{"compound": "Mn3Rh intermetallic", "space_group": "No. 115", "system": "[001]–[110] shear strain: +3.6%", "method": "PBEsol+DMFT", "largest lasting moment of a d shell in the paramagnet [μB]": 1.774, "largest instantaneous moment of a d shell [μB]": 2.654, "mass enhancement of the quasiparticles": 3.785}
{"compound": "neodymium titanium antimonide (Nd3TiSb5)", "space_group": "No. 193", "method": "r2SCAN+rVV10", "plasma frequency [eV]": 3.28, "rms Fermi velocity [×10⁵ m/s]": 5.45, "resistivity times mean free path [×10⁻¹⁶ Ω m²]": 30.3, "lowest plasma frequency [eV]": 2.09, "highest plasma frequency [eV]": 4.85, "resistivity times mean free path along best axis [×10⁻¹⁶ Ω m²]": 16.5}
{"compound": "francium nickel hydride (Fr2NiH4)", "space_group": "No. 139", "system": "4.5 GPa", "method": "HSE06", "lattice constant a [Å]": 5.740, "lattice constant c [Å]": 8.278, "density [g/cm³]": 6.196, "mean distance to the nearest neighbour [Å]": 1.926, "shortest distance from Fr to its first shell of neighbours [Å]": 2.943, "longest distance from Fr to its first shell of neighbours [Å]": 2.943}
{"compound": "gallium aluminum nitride (Ga3AlN4)", "space_group": "No. 156", "system": "-2.4% isotropic strain within the (0001) plane", "method": "GFN1-xTB (tight binding)", "energy relative to the unstrained cell [meV/atom]": 10.32, "mean in-plane stress, positive in tension [GPa]": -5.571}
{"compound": "zirconium titanium sulfide (ZrTi3S8)", "space_group": "No. 166", "system": "1.5 GPa", "method": "TM", "calculated band gap [eV]": 0.00}
{"compound": "Na3Cu26", "space_group": "P21/m", "method": "r2SCAN+rVV10", "energy of formation [eV per atom]": 0.03}
{"compound": "Ba2RhAg intermetallic", "space_group": "No. 11", "method": "r²SCAN", "volume [Å³ per atom]": 31.5}
{"compound": "cobalt palladium phosphide (CoPdP)", "space_group": "No. 129", "method": "r²SCAN", "density [g/cm³]": 8.76, "energy above competing phases [meV/atom]": -60, "cohesive energy [eV/atom]": 4.61, "states at Fermi level [per eV per atom]": 0.23}
{"compound": "Zn8Se7S", "space_group": "F-43m", "system": "Se on Zn's site, site 16e at 0.62 0.62 0.62, in the growth that favours it most", "method": "r2SCAN with HSE06 band edges", "remark": "further charges may be stable", "formation energy with Fermi level in mid gap [eV]": 1.67}
{"compound": "rubidium lithium bismuth fluoride (Rb2LiBiF6)", "space_group": "No. 225", "method": "r²SCAN", "mean electron mass [electron masses]": 2.20}
{"compound": "gadolinium cobalt germanide (Gd2CoGe2)", "space_group": "No. 12", "method": "r²SCAN", "bulk modulus [GPa]": 84}
{"compound": "barium aluminum phosphide (Ba3AlP3)", "space_group": "No. 64", "method": "r²SCAN", "density [g/cm³]": 4.11, "energy above competing phases [meV/atom]": -38, "cohesive energy [eV/atom]": 4.08}
{"compound": "C6H20CuN4O6", "space_group": "P-1", "method": "HSE06", "sizes of the largest moments within atomic spheres (Cu) [μB]": 0.70}
{"compound": "NbMnNiAl", "space_group": "F-43m", "method": "HSE06", "Poisson's ratio (Hill average)": 0.325, "longitudinal speed of sound in a polycrystal [km/s]": 6.451, "transverse speed of sound in a polycrystal [km/s]": 3.282, "elastic Debye temperature [K]": 464.2}
{"compound": "lithium thallium uranium selenide (LiTl2USe4)", "space_group": "No. 10", "method": "r2SCAN+rVV10", "energy above hull [meV/atom]": 16, "cohesive energy [eV/atom]": 3.93, "density [g/cm³]": 7.44, "formation energy with spin-orbit coupling [eV/atom]": -1.012}
{"compound": "potassium sodium cadmium fluoride (K2NaCdF6)", "space_group": "No. 87", "system": "Cd-site Al, 1 in every 4 substituted", "method": "PET-OMat-S (machine-learned potential)", "substitution energy [eV]": -8.29}